Simulation summary

Calculations on a sheet of YbOBr (P4/nmm) (3 layers) with rVV10 yield a cleavage energy of 0.36 J/m².

With r2SCAN meta-GGA, we obtain for NaCa2RhO4 (Cmmm) an electron density of states mass of 0.92 m_e, an effective density of conduction states at 300 K of 2.2e+19 per cm³, a distance to the next conduction band of 1.06 eV, a hole mass of 2.1 m_e, a hole density of states mass of 3.1 m_e and an effective density of valence states at 300 K of 1.4e+20 per cm³.

With MS0, we obtain for Hf substituting for Ta in TaRhAl2 (P4/mmm) (1 in 8) (remark: doubtful: it includes the strain energy of another functional's geometry) a substitution energy of -0.42 eV.

With r2SCAN+U, we obtain for rhombohedral CoMn2TiO6 (R3, rhombohedral) an energy above hull of 38 meV/atom and a density of 5.03 g/cm³.

With r2SCAN+rVV10, we obtain for C2/m NbAs2(001) on Pnma Sb2S3(100) a shortest distance across of 2.37 Å and an interface dipole of -0.72 eV.

Calculations on tetragonal CaCo2B2N (I4/mmm, tetragonal) with r2SCAN meta-GGA yield a mean Bader basin volume (Ca) of 11.1 Å³, a mean Bader basin volume (Co) of 12.1 Å³, a mean Bader basin volume (B) of 6.9 Å³ and a mean Bader basin volume (N) of 13.2 Å³.

Calculations on monoclinic C4H13Cl2N5O2 (C2/c, monoclinic) with r2SCAN+rVV10 yield an electron density of states mass of 11 m_e, an effective density of conduction states at 300 K of 9.1e+20 per cm³, a distance to the next conduction band of 0.00 eV, a hole mass of 5.5 m_e, a hole density of states mass of 4.9 m_e and an effective density of valence states at 300 K of 2.7e+20 per cm³.

Calculations on orthorhombic Mg2Ga (Pnma, orthorhombic) with r2SCAN meta-GGA yield a unscreened plasma energy of free electrons of 5.64 eV, a least unscreened plasma energy over polarisations of 3.76 eV, a lowest plasmon of 12.60 eV, a plasmonic quality −ε1/ε2 at 633 nm of 0.54, a sunlight absorbed by an opaque piece of 26 % and a daylight through a 10 nm film of 9 %.

Calculations on amorphous Co82C7B6P5 with r2SCAN meta-GGA (remark: a learned potential made the glass) yield a density of 8.35 g/cm³.

With r2SCAN with HSE06 band edges, we obtain for Al on the Ti site in ordered inverse spinel zinc orthotitanate a transition level below conduction band (+1/0) of 3.77 eV, a transition level above valence band (0/-1) of 1.02 eV and a transition level below conduction band (0/-1) of 3.14 eV.

With r2SCAN+rVV10, we obtain for cubic BaMoO3(100)/InSe(0001) (P-6m2) a shortest distance across of 2.64 Å and an interface dipole of -1.23 eV.

Calculations on monoclinic Tl2Co3ScF12 (C2/m, monoclinic) with r2SCAN+U yield a states at Fermi level with spin-orbit coupling of 0.47 per eV per atom.

With r2SCAN with HSE06 band edges, we obtain for a vacant Cu site in tetragonal Cu4CdZnSn2S8 (P-42m, tetragonal) (growth conditions giving the lowest defect formation energy) a formation energy with Fermi level at valence band top (charge 0) of 1.08 eV and a formation energy with Fermi level at valence band top (charge -1) of 1.15 eV.

With r2SCAN meta-GGA, we obtain for orthorhombic LaAs3O9 (Cmcm, orthorhombic) a nearest neighbours (As–O) of 1.77 Å and a nearest neighbours (La–O) of 2.37 Å.

With r2SCAN meta-GGA, we obtain for hexagonal CaAgAl (P-6m2, hexagonal) a states at the Fermi level of 0.50 per eV per atom.

Calculations on a neutral V-on-Mn antisite in TaVMn2Ir2Al2 (P-4m2) (32-atom cell) with HSE06 hybrid DFT yield a density of states within about 0.4 eV of the Fermi level of 0.059 states/eV per atom, a spin polarisation near the Fermi level of -88.99 %, a net spin moment of the cell of 2 μB and a largest spin moment on one atom of 2.088 μB.

With r2SCAN meta-GGA, we obtain for a dilute Sb solute in Ni7PtSi8 (P-1) a heat of solution of Sb of 1.13 eV, a heat of solution of Sb at saturation of 1.38 eV, a change of volume by one atom of Sb of 9.5 Å³ and an excess of the heat at saturation over that from the element of 0.25 eV.

With r2SCAN+rVV10, we obtain for VTe2 (C2/m) a percent change of axes for 1 percent of volume (a) of 0.48, a percent change of axes for 1 percent of volume (b) of 0.16 and a percent change of axes for 1 percent of volume (c) of 0.22.

Calculations on trigonal Hg3SSe2 (P3m1, trigonal) (ε_[0001] = +2%, uniaxial) with r2SCAN meta-GGA yield a lattice constant a of 4.289 Å, a lattice constant c of 21.63 Å, a density of 7.630 g/cm³, a mean distance to the nearest neighbour of 2.640 Å, a shortest distance from Se to its first shell of neighbours of 2.672 Å and a longest distance from Se to its first shell of neighbours of 2.707 Å.

With HSE06 hybrid DFT, we obtain for tetragonal Ag2BeSiTe4 (I-4, tetragonal) a computed least direct gap of 1.85 eV and a computed band gap with spin-orbit coupling of 1.50 eV.

Calculations on triclinic C5H18B9N (P-1, triclinic) with r2SCAN+rVV10 yield a field gradient Vzz (N) of -2.90 ×10²¹ V/m², a field gradient's asymmetry (N) of 0.35, a quadrupole coupling size (N) of 1.43 MHz and a highest NQR line (N) of 1.20 MHz.

With r2SCAN+rVV10, we obtain for triclinic C20H22N4O6S2 (P-1, triclinic) an electron mass (at 11° from b) of 6.5 m_e and an electron mass (at 13° from the normal to the bc plane) of 32 m_e.

Calculations on tetragonal MgGa2Te4 (P-42m, tetragonal) (calculated at 300 K) with r2SCAN+rVV10 yield a lattice thermal conductivity within one 100 nm grain (a) of 4.2 W/(m K), a lattice thermal conductivity within one 100 nm grain (b) of 4.2 W/(m K) and a lattice thermal conductivity within one 100 nm grain (c) of 1.9 W/(m K).

Calculations on triclinic NaCu2TeCl8 (P-1, triclinic) with r2SCAN+rVV10 yield a mean electron mass of 3.30 electron masses.